r²SCAN+D3(BJ) gives trigonal ReMo$_3$S$_7$Se (space group #156) (remark: another spin order may be lower) a total magnetic moment of 0.77 μB per formula unit. GGA-PBE gives CaMg2Bi2 (space group P-3m1) a net magnetic moment of 0.00 μB/formula unit. r²SCAN predicts that monoclinic MnVF$_5$ (space group #15) has a total magnetization per formula unit of 0.00 μB. GGA-PBE predicts that Zr6NiSb2 (space group P-62m) has a total spin moment of 0.00 μB/formula unit. r²SCAN predicts that triclinic PbZr$_7$O$_{16}$ (space group #1) has a total spin moment of 0.00 μB per formula unit. r²SCAN+rVV10 predicts that ZrTi2Pt (space group P42/mmc) has a magnetic moment of 0.00 μB/formula unit. r²SCAN gives tetragonal MgSc$_6$Hf(AsO$_4$)$_8$ (space group #121) a net magnetic moment of 0.00 μB per formula unit. r²SCAN gives hexagonal Mg$_2$AuZn$_3$ (space group #194) a net moment per formula unit of 0.00 μB. WC predicts that MnFe2Ga (space group I4/mmm) has a net magnetic moment of 0.00 μB per formula unit. HSE06 gives monoclinic VCuI$_2$F (space group #12) a total magnetic moment of 0.00 μB per formula unit. SCAN predicts that rhombohedral Sc$_2$MoS (space group #166) (remark: another spin order may be lower) has a magnetic moment of 1.33 μB/formula unit. GGA-PBEsol predicts that tetragonal TiFeBC (space group #129) (remark: not the ground state) has a magnetic moment of 1.28 μB per formula unit. r²SCAN predicts that orthorhombic U$_2$Os$_2$Zn (space group #71) has a magnetic moment per formula unit of 2.64 μB. RPBE predicts that FeCo2MnNi4 (space group P-4m2) (remark: another spin order may be lower) has a total magnetization per formula unit of 11.80 μB. r²SCAN gives trigonal Cu$_2$Zn$_2$Ga (space group #164) a total spin moment of 0.00 μB/formula unit. SCAN gives tetragonal perovskite PbVO$_3$ (remark: other calculations of this phase find no net moment) a total spin moment of 1.0 μB/formula unit.